DFT results

According to HSEsol, SnSr2S3 (001) in C2/c (slab thickness = 11.9 Å) has a VBM depth below vacuum of 3.99 eV.